{"compound": "orthorhombic YNiIn₂", "space_group": "Cmcm, No. 63", "method": "r2SCAN meta-GGA", "elastic compliance S11 at 0 K [1/TPa]": 12.6, "elastic compliance S22 at 0 K [1/TPa]": 9.24, "elastic compliance S33 at 0 K [1/TPa]": 13.8, "elastic compliance S12 at 0 K [1/TPa]": -2.09, "elastic compliance S13 at 0 K [1/TPa]": -7.47, "elastic compliance S23 at 0 K [1/TPa]": -2.48}
{"compound": "Ag2AlBS4", "space_group": "I-4", "method": "r2SCAN meta-GGA", "sum of the 0 K compliance matrix elements S11 and S12 [1/TPa]": 12.8, "elastic compliance S13 at 0 K [1/TPa]": -9.20, "elastic compliance S33 at 0 K [1/TPa]": 23.5}